compound	symmetry	system	functional	remark	result
Cs2F4OTi	Cmcm	-	DFT-r2SCAN	-	V_zz at the Ti nucleus 1.60 ×10²¹ V/m²; EFG asymmetry parameter η at the Ti site 0.33; magnitude of the Ti quadrupole coupling constant 9.56 MHz; max. NQR freq. (Ti) 2.03 MHz; V_zz at the O nucleus -0.90 ×10²¹ V/m²; EFG asymmetry parameter η at the O site 0.43
β-Ga2O3	C2/m	Cl on O's site next to Fe on Ga's site	DFT-HSE06	-	association energy for Cl_O⁺¹ + Fe_Ga⁰ ⇌ (Cl_O-Fe_Ga)⁺¹ (positive means attraction) 0.03 eV; association energy for Cl_O⁺¹ + Fe_Ga⁻¹ ⇌ (Cl_O-Fe_Ga)⁰ (positive means attraction) 0.79 eV
Cd4MgSe4Te	Imm2	-	DFT-r2SCAN	-	average electron effective mass 0.12 m_0
CaLi2	Fd-3m	-	DFT-r2SCAN	-	V_zz at the Li nucleus 0.00 ×10²¹ V/m²; V_zz at the Ca nucleus 0.00 ×10²¹ V/m²
Mg2SSe2Zn	Cmc2_1	Mg-site Al, Δμ at the growth limit of lowest defect ΔH_f	r²SCAN with HSE06 band edges	-	midgap formation energy -0.30 eV
SiO2 covered by Pd3Cr	-	-	r²SCAN with HSE06 band edges	a learned potential made the glass; doubtful	p-type barrier height 4.65 eV
wurtz-kesterite Li2S4SnZn	-	-	DFT-r2SCAN	-	NLO coefficient d_powder 6.50 pm/V; largest second-harmonic generation d coefficient for all-parallel polarisations 12.8 pm/V; Miller coefficient 0.135 pm/V
Cu2NbZr3(110) slab	P4/mmm	film 9.3 angstroms in thickness	HSE12s	-	theoretical band gap 0.00 eV
AuGaSe2	Ibam	-	DFT (LDA)	-	average electron effective mass 0.11 m_0
TiRuIrGa	F-43m	-	DFT-r2SCAN	-	hull distance 0.0 meV per atom; E_coh 6.12 eV per atom; ρ 12.19 g/cm³; DFT+SOC formation energy -0.873 eV per atom
Ti3Si	Fm-3m	-	DFT (LDA)	doubtful	atomic volume 14.6 Å3/atom
Ca3NZn	Pm-3m	-	DFT-r2SCAN	-	bulk modulus B 51 GPa
Ag3Ba2InSn4	P-4m2	-	DFT-r2SCAN	-	ρ 7.16 g/cm³
LiTaO3(11-20) [R3c] on top of LaAlO3(110) [Pm-3m]	-	-	r²SCAN+rVV10	-	work of separation 3.05 J/m2; shortest interatomic distance across the interface 1.88 Å; interface dipole Δ 0.57 eV
O7SrV2Zn	P2_1/c	-	DFT-r2SCAN	-	mean force-constant self-term for Sr 104 N/m; mean force-constant self-term for Zn 145 N/m; mean force-constant self-term for V 783 N/m; mean force-constant self-term for O 247 N/m
SrFe2NAs	Cmcm	P substituting for As, 1 in 6	DFT-r2SCAN	-	unit cell dimension a 3.882 Å; lattice parameter b 11.16 Å; lattice parameter c 7.152 Å; mean dopant-site bond length (CN = 6) 2.406 Å; relative change in volume per atom 9.718 %